Calculated properties

YAl₇N₈ (Cm, No. 8) by DFT (r2SCAN) → Y rms displacement from equilibrium along a, ⟨u_a²⟩^(1/2), at 298 K 0.067 angstrom, RMS atomic displacement (Y, b axis, 298 K) 0.062 angstrom, rms vibrational amplitude of yttrium in the c direction at 298 K 0.065 angstrom, Al rms displacement from equilibrium along a, ⟨u_a²⟩^(1/2), at 298 K 0.061 angstrom, RMS atomic displacement (Al, b axis, 298 K) 0.059 angstrom, rms vibrational amplitude of aluminum in the c direction at 298 K 0.060 angstrom